Computed values

triclinic C$_{10}$H$_{40}$Mn$_{2}$N$_{10}$S$_{6}$Sn$_{2}$ (space group P-1) by r2SCAN+rVV10 → electrons per atom (filled shells, N 2p) 4.0, band centre from the valence band top (filled shells, N 2p) -6.42 eV, electrons per atom (filled shells, H 1s) 0.6, band centre from the valence band top (filled shells, H 1s) -7.08 eV, electrons per atom (filled shells, Mn 3d) 5.2, band centre from the valence band top (filled shells, Mn 3d) -2.04 eV
orthorhombic Nb(S$_{2}$)(P$_{2}$S$_{6}$) (space group Cmce) by r2SCAN+rVV10 → computed band gap 1.55 eV